Computed values

We ran DFT (r2SCAN) on tetragonal Ce2Pt2In (No. 127) and found that its DOS(EF) (with SOC) is 1.37 per eV per atom. When monoclinic Gd2O3 (C2/m) is calculated with DFT (r2SCAN), the mean coefficient of linear thermal expansion at 1000 K is 9.7 10⁻⁶/K and the mean coefficient of linear thermal expansion at 1300 K is 9.7 10⁻⁶/K.